Within r2SCAN+rVV10, Nb4CrOsB4 (P4/m) is found to have a unit cell volume of 115.8 Å³, a number of atoms in the cell of 10 and a volume per atom of 11.58 Å³.
Within r²SCAN, trigonal AgAl3Ni (P3m1, trigonal) is found to have a unit cell volume of 77.02 Å³ and a number of atoms in the cell of 5.
monoclinic C3Hf2Ti2 (C2/m, monoclinic) was studied in r²SCAN, where its unit cell volume equals 182.3 Å³ and its number of atoms in the cell equals 14.
Within PET-OMat-S+D3(BJ) (machine-learned potential), hexagonal As3NSi3 (P6_3/m, hexagonal) is found to have a unit cell volume of 282.8 Å³ and a number of formula units Z of 2.
PbSi7 (R3m) was studied in r²SCAN, where its unit cell volume (hexagonal axes) equals 532.0 Å³ and its number of atoms in the cell equals 24.
Within PET-OMat-S+D3(BJ) (machine-learned potential), Ga3Al2Sb5 (R3m) is found to have a unit cell volume (hexagonal axes) of 868.4 Å³, a number of formula units Z of 3 and a volume per atom of 28.95 Å³.
In4AlP4As (Imm2) was studied in HSE06, where its unit cell volume (20 atoms) equals 501.6 Å³.
Within LDA, 4H-stannic sulfide is found to have a unit cell volume of 129.6 Å³ and a number of formula units Z of 2.
Cs2CaTeS (Ima2) was studied in optB88-vdW, where its unit cell volume (20 atoms) equals 877.8 Å³ and its volume per atom equals 43.89 Å³.
Within r²SCAN, monoclinic As2BaBi (C2/m, monoclinic) is found to have a unit cell volume of 501.4 Å³ and a number of formula units Z of 4.
monoclinic Co3NiS8 (C2/m, monoclinic) was studied in r2SCAN+rVV10, where its unit cell volume (24 atoms) equals 360.2 Å³ and its volume per atom equals 15.01 Å³.
famatinite-type Ga0.75Al0.25As was studied in GFN1-xTB (tight binding), where its unit cell volume (16 atoms) equals 374.5 Å³.